Task: estimate the MS2 result for Mg2In3MnS8 (space group R-3m) (remark: another spin order may be lower).
Answer: total spin moment per formula unit 4.00 μB

Task: estimate the r²SCAN result for alpha-dizinc pyrophosphate.
Answer: total spin moment per formula unit 0.00 μB

Task: estimate the revTPSS result for Ag2PtIr (space group P4/mmm, #123) (remark: another spin order may be lower).
Answer: total spin moment per formula unit 0.74 μB

Task: estimate the r²SCAN+rVV10 result for Sc2SbTe (space group P4/mmm, #123).
Answer: total spin moment per formula unit 0.00 μB

Task: estimate the MS-PBEl result for GaCe3O (space group Pm-3m, #221) (remark: another spin order may be lower).
Answer: total spin moment per formula unit 1.97 μB

Task: estimate the r²SCAN result for TiBeK2O4 (space group C2221, #20).
Answer: total spin moment per formula unit 0.00 μB

Q: What does r²SCAN+rVV10 give for GdLi3I3Br3 (space group R3, #146) (remark: the magnetic order is undecided)?
A: The total spin moment per formula unit is 7.0 μB.

Q: What does GGA-PBEsol give for Cu4LaPO (space group Cmcm, #63)?
A: The total spin moment per formula unit is 0.00 μB.

Task: estimate the r²SCAN result for PtTh2Si3 (space group C2221, #20).
Answer: total spin moment per formula unit 0.00 μB

Q: What does r²SCAN give for SnBaTeO6 (space group P312, #149)?
A: The total spin moment per formula unit is 0.00 μB.

Task: estimate the r²SCAN result for LiF (space group Fm-3m).
Answer: total spin moment per formula unit 0.00 μB

Q: What does r²SCAN give for MnKCsO3 (space group Cmcm, #63)?
A: The total spin moment per formula unit is 0.00 μB.